Simulation summary

Calculations on Sr$_{3}$Rh$_{2}$Zn$_{3}$ (Pnma) with DFT-r2SCAN yield a mean Bader charge (Sr) of 1.28 e, a mean Bader charge (Rh) of -1.34 e and a mean Bader charge (Zn) of -0.39 e.